Within DFT (PBEsol), GaZnRu4Sc2 [P4/mmm, #123] is found to have a wavenumber of the lowest-lying optical phonon at the Brillouin zone centre (negative if imaginary) of 47.11 1/cm, a ρ_ph(300 K) in the ab plane of 40.80 uOhm cm, a phonon contribution to the c-axis resistivity at 300 K of 42.99 uOhm cm, a λ_ep of 0.936 and an electronic mean free path ℓ at 300 K of 2.017 nm.
Within DFT (r2SCAN), AlHf2C [R-3m, #166] is found to have a wavenumber of the lowest-lying optical phonon at the Brillouin zone centre (negative if imaginary) of 132.7 1/cm.
Within MACE-MPA-0 (machine-learned potential), Al5Rh4Ru [P4/mmm, #123] is found to have a wavenumber of the lowest-lying optical phonon at the Brillouin zone centre (negative if imaginary) of 78.72 1/cm.
ordered Cd0.6Mg0.4Se0.2Te0.8 [I-4m2, #119] (under 4 GPa) was studied in DFT (r2SCAN), where its wavenumber of the lowest-lying optical phonon at the Brillouin zone centre (negative if imaginary) equals 22.45 1/cm, its average high-frequency dielectric constant equals 6.282 and its direction-averaged n(0) equals 2.506.
Within DFT (PBEsol), ordered Cd0.25Hg0.75Se [R3m, #160] (under 0.5 GPa) is found to have a wavenumber of the lowest-lying optical phonon at the Brillouin zone centre (negative if imaginary) of 18.89 1/cm.
Sn3Zn3S4Se2 [C2/m, #12] was studied in PET-MAD-S 1.6 (machine-learned potential), where its wavenumber of the lowest-lying optical phonon at the Brillouin zone centre (negative if imaginary) equals -71.42 1/cm.
TiMoS2Te2 [P3m1] (+1.5% shear strain between [11-20] and [0001]) was studied in r2SCAN+D3(BJ), where its wavenumber of the lowest-lying optical phonon at the Brillouin zone centre (negative if imaginary) equals 23.80 1/cm.
Within DFT (PBEsol), Ag5Y [P4/mmm] is found to have a wavenumber of the lowest-lying optical phonon at the Brillouin zone centre (negative if imaginary) of 72.84 1/cm.
Within DFT (PBEsol), GaMnSi [I4/mmm, #139] ((001) plane strained biaxially by +2%) is found to have a wavenumber of the lowest-lying optical phonon at the Brillouin zone centre (negative if imaginary) of 79.62 1/cm.
ScInGaAl [Pmmm] was studied in PET-MAD-S 1.6 (machine-learned potential), where its wavenumber of the lowest-lying optical phonon at the Brillouin zone centre (negative if imaginary) equals 105.3 1/cm.
InTa3 [P4/mmm, #123] (under biaxial strain of +2.4% in the (100) plane, other dimensions fixed) was studied in DFT (PBEsol), where its wavenumber of the lowest-lying optical phonon at the Brillouin zone centre (negative if imaginary) equals 99.47 1/cm.
CsRb2MgBr5 [Immm] (-0.75% biaxial strain in the (100) plane) was studied in DFT (r2SCAN), where its wavenumber of the lowest-lying optical phonon at the Brillouin zone centre (negative if imaginary) equals 38.60 1/cm, its average high-frequency dielectric constant equals 2.671 and its direction-averaged n(0) equals 1.634.
Within PET-OMAD-S (machine-learned potential), ordered Mg0.5Hg0.5S [P3m1, #156] (+2.25% [1-100] uniaxial strain, lateral dimensions fixed) is found to have a wavenumber of the lowest-lying optical phonon at the Brillouin zone centre (negative if imaginary) of 22.53 1/cm.
ordered InTe0.5Se0.5 [Cm, #8] (+2% [010] uniaxial strain) was studied in HSE06+D3, where its wavenumber of the lowest-lying optical phonon at the Brillouin zone centre (negative if imaginary) equals 60.50 1/cm.
Within DFT (r2SCAN), Al5P3NSb [R3m, #160] is found to have a wavenumber of the lowest-lying optical phonon at the Brillouin zone centre (negative if imaginary) of 51.25 1/cm.
Within DFT (PBEsol), Mn3CrHf2 [R-3m, #166] (-0.75% [1-100] uniaxial strain) is found to have a wavenumber of the lowest-lying optical phonon at the Brillouin zone centre (negative if imaginary) of 144.1 1/cm.
lithium phosphate (Li3PO4) [I-42m, #121] was studied in hybrid DFT (HSE06), where its wavenumber of the lowest-lying optical phonon at the Brillouin zone centre (negative if imaginary) equals 251.7 1/cm.
Y3Hg2Ga [P4/mmm] (on the lattice of Y3Au2Ga) was studied in DFT (r2SCAN), where its wavenumber of the lowest-lying optical phonon at the Brillouin zone centre (negative if imaginary) equals 55.36 1/cm.
ordered Hg0.5Mg0.5Se [Pmc21, #26] ((001) plane strained biaxially by +2.4%) was studied in DFT (r2SCAN), where its wavenumber of the lowest-lying optical phonon at the Brillouin zone centre (negative if imaginary) equals 21.80 1/cm.
Within DFT (r2SCAN), AlInMgSe4 [I-4, #82] is found to have a wavenumber of the lowest-lying optical phonon at the Brillouin zone centre (negative if imaginary) of 71.25 1/cm, an average high-frequency dielectric constant of 5.322, a direction-averaged n(0) of 2.307 and a refractive index difference n_e − n_o of 0.038.
AgLaSrSe3 [Cmcm, #63] was studied in DFT (PBEsol), where its wavenumber of the lowest-lying optical phonon at the Brillouin zone centre (negative if imaginary) equals 37.31 1/cm, its average high-frequency dielectric constant equals 7.524 and its direction-averaged n(0) equals 2.743.
CoTa4Si [I422, #97] (+1.6% [110] uniaxial strain, lateral dimensions fixed) was studied in DFT (PBEsol), where its wavenumber of the lowest-lying optical phonon at the Brillouin zone centre (negative if imaginary) equals 88.58 1/cm.
monoclinic H2CdO2 was studied in DFT (r2SCAN), where its wavenumber of the lowest-lying optical phonon at the Brillouin zone centre (negative if imaginary) equals 71.43 1/cm, its average high-frequency dielectric constant equals 3.225 and its direction-averaged n(0) equals 1.796. In the lab, H2CdO2 (P-3m1) shows a refractive index of 1.802 (at 589 nm, middle principal value).
Within DFT (PBEsol), Al2BP3 [P3m1, #156] (under 6 GPa) is found to have a wavenumber of the lowest-lying optical phonon at the Brillouin zone centre (negative if imaginary) of 75.19 1/cm, a directionally averaged lattice thermal conductivity κ_L at 300 K of 35.25 W/mK, a phonon thermal conductivity perpendicular to the c-axis at 300 K of 38.88 W/mK, a lattice thermal conductivity κ_L along c at 300 K of 27.98 W/mK and a lattice thermal conductivity (κ_xx + κ_yy + κ_zz)/3 at 300 K with one isotope per element of 35.48 W/mK.